Computed values

* hexagonal RhNi<sub>3</sub>Ti<sub>3</sub> [P6<sub>3</sub>/m]: r²SCAN plasma frequency 2.44 eV, rms electron group velocity at E<sub>F</sub> 2.02 ×10⁵ m/s, ρ·λ 19.1 ×10⁻¹⁶ Ω m², smallest principal plasma frequency 2.08 eV, maximum Drude plasma frequency 3.03 eV, figure of merit ρλ along the optimal transport axis 11.8 ×10⁻¹⁶ Ω m²
* tetragonal Pt<sub>4</sub>YCa<sub>2</sub>Ge<sub>3</sub> [P-4m2]: r²SCAN plasma frequency 3.53 eV, rms electron group velocity at E<sub>F</sub> 4.71 ×10⁵ m/s, ρ·λ 19.2 ×10⁻¹⁶ Ω m², smallest principal plasma frequency 2.98 eV, maximum Drude plasma frequency 3.78 eV, figure of merit ρλ along the optimal transport axis 16.4 ×10⁻¹⁶ Ω m²
* RbAg4Cl7 [Immm]: r2SCAN+rVV10 plasma frequency 2.65 eV, rms electron group velocity at E<sub>F</sub> 4.19 ×10⁵ m/s, ρ·λ 29.9 ×10⁻¹⁶ Ω m², smallest principal plasma frequency 0.22 eV, maximum Drude plasma frequency 3.27 eV, figure of merit ρλ along the optimal transport axis 19.9 ×10⁻¹⁶ Ω m²
* orthorhombic SnAu<sub>2</sub>Sc<sub>3</sub> [Cmmm]: r²SCAN plasma frequency 3.81 eV, rms electron group velocity at E<sub>F</sub> 4.31 ×10⁵ m/s, ρ·λ 15.7 ×10⁻¹⁶ Ω m², smallest principal plasma frequency 3.66 eV, maximum Drude plasma frequency 3.97 eV, figure of merit ρλ along the optimal transport axis 15.1 ×10⁻¹⁶ Ω m²
* hexagonal ScS [P6<sub>3</sub>/mmc]: r²SCAN plasma frequency 3.89 eV, rms electron group velocity at E<sub>F</sub> 4.39 ×10⁵ m/s, ρ·λ 15.2 ×10⁻¹⁶ Ω m², smallest principal plasma frequency 3.49 eV, maximum Drude plasma frequency 4.58 eV, figure of merit ρλ along the optimal transport axis 10.8 ×10⁻¹⁶ Ω m²
* orthorhombic CuGdSi<sub>2</sub> [Cmcm]: r²SCAN plasma frequency 3.28 eV, rms electron group velocity at E<sub>F</sub> 5.61 ×10⁵ m/s, ρ·λ 27.1 ×10⁻¹⁶ Ω m², smallest principal plasma frequency 3.11 eV, maximum Drude plasma frequency 3.47 eV, figure of merit ρλ along the optimal transport axis 25.1 ×10⁻¹⁶ Ω m²
* MgGa2Ge2 [P-3m1]: r²SCAN plasma frequency 3.78 eV, rms electron group velocity at E<sub>F</sub> 6.70 ×10⁵ m/s, ρ·λ 24.0 ×10⁻¹⁶ Ω m², smallest principal plasma frequency 3.09 eV, maximum Drude plasma frequency 4.09 eV, figure of merit ρλ along the optimal transport axis 20.3 ×10⁻¹⁶ Ω m²
* Ti4N [Cmmm]: r²SCAN plasma frequency 2.72 eV, rms electron group velocity at E<sub>F</sub> 2.87 ×10⁵ m/s, ρ·λ 19.8 ×10⁻¹⁶ Ω m², smallest principal plasma frequency 2.21 eV, maximum Drude plasma frequency 3.45 eV, figure of merit ρλ along the optimal transport axis 12.4 ×10⁻¹⁶ Ω m²
* Sc4Ta2Sn3C3 [C2/c]: r²SCAN plasma frequency 3.32 eV, rms electron group velocity at E<sub>F</sub> 4.55 ×10⁵ m/s, ρ·λ 22.2 ×10⁻¹⁶ Ω m², smallest principal plasma frequency 2.13 eV, maximum Drude plasma frequency 3.82 eV, figure of merit ρλ along the optimal transport axis 17.9 ×10⁻¹⁶ Ω m²
* hexagonal Ru<sub>3</sub>MgY<sub>2</sub> [P6<sub>3</sub>/mmc]: r²SCAN plasma frequency 3.97 eV, rms electron group velocity at E<sub>F</sub> 3.81 ×10⁵ m/s, ρ·λ 12.8 ×10⁻¹⁶ Ω m², smallest principal plasma frequency 2.92 eV, maximum Drude plasma frequency 4.40 eV, figure of merit ρλ along the optimal transport axis 10.7 ×10⁻¹⁶ Ω m²
* Ca2NiGa7 [P-4m2]: r²SCAN plasma frequency 4.83 eV, rms electron group velocity at E<sub>F</sub> 7.23 ×10⁵ m/s, ρ·λ 16.1 ×10⁻¹⁶ Ω m², smallest principal plasma frequency 3.25 eV, maximum Drude plasma frequency 5.46 eV, figure of merit ρλ along the optimal transport axis 13.0 ×10⁻¹⁶ Ω m²
* monoclinic MnAg<sub>3</sub>Br<sub>7</sub> [Cm]: r2SCAN+U+rVV10 plasma frequency 1.02 eV, rms electron group velocity at E<sub>F</sub> 1.48 ×10⁵ m/s, ρ·λ 75.5 ×10⁻¹⁶ Ω m², smallest principal plasma frequency 0.91 eV, maximum Drude plasma frequency 1.16 eV, figure of merit ρλ along the optimal transport axis 59.9 ×10⁻¹⁶ Ω m²
* monoclinic FeV<sub>4</sub>Ti [C2/m]: r²SCAN plasma frequency 3.25 eV, rms electron group velocity at E<sub>F</sub> 2.81 ×10⁵ m/s, ρ·λ 14.4 ×10⁻¹⁶ Ω m², smallest principal plasma frequency 3.18 eV, maximum Drude plasma frequency 3.34 eV, figure of merit ρλ along the optimal transport axis 13.5 ×10⁻¹⁶ Ω m²
* cubic InAu<sub>4</sub>Sr [F-43m]: r²SCAN plasma frequency 4.94 eV, rms electron group velocity at E<sub>F</sub> 6.12 ×10⁵ m/s, ρ·λ 13.4 ×10⁻¹⁶ Ω m²
* La4MgAl2 [R-3m]: r²SCAN plasma frequency 2.64 eV, rms electron group velocity at E<sub>F</sub> 2.91 ×10⁵ m/s, ρ·λ 21.9 ×10⁻¹⁶ Ω m², smallest principal plasma frequency 2.51 eV, maximum Drude plasma frequency 2.70 eV, figure of merit ρλ along the optimal transport axis 20.9 ×10⁻¹⁶ Ω m²
* monoclinic SnIn<sub>3</sub>Rh<sub>2</sub>Ca<sub>2</sub> [Cm]: r²SCAN plasma frequency 4.47 eV, rms electron group velocity at E<sub>F</sub> 5.98 ×10⁵ m/s, ρ·λ 15.4 ×10⁻¹⁶ Ω m², smallest principal plasma frequency 3.42 eV, maximum Drude plasma frequency 4.99 eV, figure of merit ρλ along the optimal transport axis 12.5 ×10⁻¹⁶ Ω m²
* Ta3WMo4 [P4/mmm]: r²SCAN plasma frequency 7.09 eV, rms electron group velocity at E<sub>F</sub> 8.27 ×10⁵ m/s, ρ·λ 8.58 ×10⁻¹⁶ Ω m², smallest principal plasma frequency 6.30 eV, maximum Drude plasma frequency 7.46 eV, figure of merit ρλ along the optimal transport axis 7.78 ×10⁻¹⁶ Ω m²
* monoclinic GaAuCa<sub>4</sub> [C2/c]: r²SCAN plasma frequency 2.51 eV, rms electron group velocity at E<sub>F</sub> 3.21 ×10⁵ m/s, ρ·λ 27.7 ×10⁻¹⁶ Ω m², smallest principal plasma frequency 2.21 eV, maximum Drude plasma frequency 2.81 eV, figure of merit ρλ along the optimal transport axis 23.3 ×10⁻¹⁶ Ω m²
* tetragonal GaZnAu<sub>2</sub>Ca [I-4m2]: r²SCAN plasma frequency 6.22 eV, rms electron group velocity at E<sub>F</sub> 8.25 ×10⁵ m/s, ρ·λ 11.0 ×10⁻¹⁶ Ω m², smallest principal plasma frequency 5.42 eV, maximum Drude plasma frequency 6.58 eV, figure of merit ρλ along the optimal transport axis 9.62 ×10⁻¹⁶ Ω m²
* AgGa4Al [C2/c]: r²SCAN plasma frequency 7.19 eV, rms electron group velocity at E<sub>F</sub> 10.0 ×10⁵ m/s, ρ·λ 10.3 ×10⁻¹⁶ Ω m², smallest principal plasma frequency 6.40 eV, maximum Drude plasma frequency 7.72 eV, figure of merit ρλ along the optimal transport axis 9.22 ×10⁻¹⁶ Ω m²
* monoclinic Cu<sub>3</sub>Pt<sub>4</sub>Fe<sub>2</sub> [C2/m]: r²SCAN plasma frequency 5.07 eV, rms electron group velocity at E<sub>F</sub> 5.87 ×10⁵ m/s, ρ·λ 13.2 ×10⁻¹⁶ Ω m², smallest principal plasma frequency 4.66 eV, maximum Drude plasma frequency 5.57 eV, figure of merit ρλ along the optimal transport axis 11.0 ×10⁻¹⁶ Ω m²
* orthorhombic ZrY<sub>3</sub>Sb<sub>4</sub> [Cmmm]: r2SCAN+rVV10 plasma frequency 3.50 eV, rms electron group velocity at E<sub>F</sub> 6.80 ×10⁵ m/s, ρ·λ 27.6 ×10⁻¹⁶ Ω m², smallest principal plasma frequency 3.38 eV, maximum Drude plasma frequency 3.56 eV, figure of merit ρλ along the optimal transport axis 26.5 ×10⁻¹⁶ Ω m²
* cubic Zr<sub>4</sub>CuSe<sub>8</sub> [F-43m]: r²SCAN plasma frequency 2.30 eV, rms electron group velocity at E<sub>F</sub> 4.01 ×10⁵ m/s, ρ·λ 38.4 ×10⁻¹⁶ Ω m²
* hexagonal Ga<sub>6</sub>ZrSc<sub>2</sub> [P6/mmm]: r²SCAN plasma frequency 4.55 eV, rms electron group velocity at E<sub>F</sub> 6.78 ×10⁵ m/s, ρ·λ 16.4 ×10⁻¹⁶ Ω m², smallest principal plasma frequency 3.63 eV, maximum Drude plasma frequency 5.97 eV, figure of merit ρλ along the optimal transport axis 9.74 ×10⁻¹⁶ Ω m²
* Nb4CoP [P4/mcc]: r²SCAN plasma frequency 2.39 eV, rms electron group velocity at E<sub>F</sub> 2.12 ×10⁵ m/s, ρ·λ 20.4 ×10⁻¹⁶ Ω m², smallest principal plasma frequency 2.27 eV, maximum Drude plasma frequency 2.60 eV, figure of merit ρλ along the optimal transport axis 17.9 ×10⁻¹⁶ Ω m²
* orthorhombic AlGa<sub>2</sub>Mg<sub>3</sub> [Ibam]: r²SCAN plasma frequency 5.42 eV, rms electron group velocity at E<sub>F</sub> 9.01 ×10⁵ m/s, ρ·λ 15.8 ×10⁻¹⁶ Ω m², smallest principal plasma frequency 3.95 eV, maximum Drude plasma frequency 6.21 eV, figure of merit ρλ along the optimal transport axis 12.9 ×10⁻¹⁶ Ω m²
* LaNbAsO [P4/nmm]: r²SCAN plasma frequency 2.94 eV, rms electron group velocity at E<sub>F</sub> 4.78 ×10⁵ m/s, ρ·λ 31.5 ×10⁻¹⁶ Ω m², smallest principal plasma frequency 0.25 eV, maximum Drude plasma frequency 3.60 eV, figure of merit ρλ along the optimal transport axis 21.2 ×10⁻¹⁶ Ω m²
* monoclinic IrCo<sub>5</sub> [C2/m]: r²SCAN plasma frequency 6.25 eV, rms electron group velocity at E<sub>F</sub> 4.54 ×10⁵ m/s, ρ·λ 6.99 ×10⁻¹⁶ Ω m², smallest principal plasma frequency 6.12 eV, maximum Drude plasma frequency 6.39 eV, figure of merit ρλ along the optimal transport axis 6.16 ×10⁻¹⁶ Ω m²
* Hf2Au6In [C2/m]: r²SCAN plasma frequency 3.89 eV, rms electron group velocity at E<sub>F</sub> 6.63 ×10⁵ m/s, ρ·λ 22.9 ×10⁻¹⁶ Ω m², smallest principal plasma frequency 3.14 eV, maximum Drude plasma frequency 4.48 eV, figure of merit ρλ along the optimal transport axis 16.9 ×10⁻¹⁶ Ω m²
* monoclinic Ga<sub>3</sub>Cr<sub>2</sub>Ti<sub>4</sub>C<sub>3</sub> [C2/c]: r²SCAN plasma frequency 1.73 eV, rms electron group velocity at E<sub>F</sub> 1.98 ×10⁵ m/s, ρ·λ 35.4 ×10⁻¹⁶ Ω m², smallest principal plasma frequency 1.23 eV, maximum Drude plasma frequency 1.97 eV, figure of merit ρλ along the optimal transport axis 28.8 ×10⁻¹⁶ Ω m²
* Ca2LaMgN [P4/mmm]: r2SCAN+rVV10 plasma frequency 2.20 eV, rms electron group velocity at E<sub>F</sub> 3.39 ×10⁵ m/s, ρ·λ 37.2 ×10⁻¹⁶ Ω m², smallest principal plasma frequency 2.03 eV, maximum Drude plasma frequency 2.29 eV, figure of merit ρλ along the optimal transport axis 35.5 ×10⁻¹⁶ Ω m²
* Mn3Al2Si3 [P-1]: r²SCAN plasma frequency 1.36 eV, rms electron group velocity at E<sub>F</sub> 1.72 ×10⁵ m/s, ρ·λ 49.5 ×10⁻¹⁶ Ω m², smallest principal plasma frequency 0.98 eV, maximum Drude plasma frequency 1.66 eV, figure of merit ρλ along the optimal transport axis 35.5 ×10⁻¹⁶ Ω m²